Crystal	Symmetry	Theory	High-frequency dielectric constant ε∞ (r2SCAN)
CsSe3Sn	P-1	r2SCAN	5.79
TmCuW2O8	P2/c	r2SCAN	6.40
O13P4Y2	C2/c	r2SCAN	2.76